SrCu2Sn2Bi4 (space group P3m1, #156) by r²SCAN => cell volume V (Z = 1) 291.8 Å³
Ga4PN2Sb (space group I-4, #82) by r²SCAN => unit cell volume 269.7 Å³, number of atoms in the cell 16
CaSr3Pd (space group I4mm, #107) by GGA-PBEsol => unit cell volume (Z = 2) 414.7 Å³
TaMo7N8 (space group P3m1, #156) by r²SCAN => unit cell volume 162.2 Å³, number of atoms in the cell 16
ZnB2SiO6 (space group R-3, #148) by optB86b-vdW => volume of the unit cell (hexagonal axes) 250.6 Å³, number of formula units Z 3, volume per atom 8.353 Å³
Fe4Co3Si3 (space group R3m, #160) by r²SCAN => unit cell volume (hexagonal axes, 30 atoms) 321.0 Å³
rock-salt BaSe by r²SCAN => unit cell volume (Z = 4) 296.0 Å³, volume per atom 37.00 Å³
Al2Te3 (space group Imm2) by r²SCAN => volume of the conventional unit cell 327.4 Å³, number of formula units Z 2